Calculated properties

CuIn₂Se₄ [I4̄, tetragonal]
functional: G0W0@r2SCAN
G0W0 quasiparticle lifetime of electrons 2 eV above the Fermi level: 12.1 fs
electron IMFP at 2 eV (G0W0): 5.0 nm
electron IMFP at 5 eV (G0W0): 1.1 nm
G0W0 hole lifetime at 2 eV: 1.0 fs
inelastic mean free path (IMFP) of 2 eV holes from G₀W₀: 0.167 nm